Computed values

r2SCAN with spin–orbit coupling predicts that rhombohedral Ca2CoIr3 [#166] has an orbital moment of Co for c-axis magnetisation of 0.129 Bohr magnetons, a Co orbital moment for magnetization along the a axis of 0.084 Bohr magnetons and an Ir orbital moment for magnetization along the a axis of 0.034 Bohr magnetons.